DFT results

* Pt9AgSn2 [P4/mmm, #123]: r2SCAN interband ε2 (3 eV) 16, interband ε2 (5 eV) 6.2
* Rh6Al5Si [Immm, #71]: r2SCAN interband ε2 (3 eV) 11, interband ε2 (5 eV) 5.2
* SrCa2LaAg4 [R-3m, #166]: r2SCAN interband ε2 (0.5 eV) 89, interband ε2 (0.75 eV) 32, interband ε2 (1 eV) 14, interband ε2 (1.25 eV) 6.4, interband ε2 (1.5 eV) 4.1, interband ε2 (2 eV) 9.7
* Pd2CuZn5 [I4/mmm, #139]: r2SCAN interband ε2 (3 eV) 5.9, interband ε2 (5 eV) 6.3
* Ag2Zn3 [I4/mmm, #139]: r2SCAN interband ε2 (0.5 eV) 36, interband ε2 (0.75 eV) 28, interband ε2 (1 eV) 12, interband ε2 (1.25 eV) 8.9, interband ε2 (1.5 eV) 12, interband ε2 (2 eV) 16
* Y3Au2Al9 [Immm, #71]: r2SCAN interband ε2 (0.5 eV) 47, interband ε2 (0.75 eV) 41, interband ε2 (1 eV) 39, interband ε2 (1.25 eV) 35, interband ε2 (1.5 eV) 33, interband ε2 (2 eV) 31
* MgGa4Al4 [I4/mmm, #139]: r2SCAN interband ε2 (3 eV) 6.5, interband ε2 (5 eV) 1.1
* ScRhPtAu [Pmmm, #47]: r2SCAN interband ε2 (3 eV) 22, interband ε2 (5 eV) 7.8
* SrPd2Au10 [Fmmm, #69]: r2SCAN interband ε2 (3 eV) 10, interband ε2 (5 eV) 5.2
* Sc3Pt4Zn4 [Immm, #71]: r2SCAN interband ε2 (3 eV) 12, interband ε2 (5 eV) 7.0
* Ag5Zn7 [C2/m]: r2SCAN interband ε2 (0.5 eV) 125, interband ε2 (0.75 eV) 60, interband ε2 (1 eV) 28, interband ε2 (1.25 eV) 15, interband ε2 (1.5 eV) 11, interband ε2 (2 eV) 15
* ScSn3 [Cmcm, #63]: r2SCAN interband ε2 (3 eV) 16, interband ε2 (5 eV) 7.4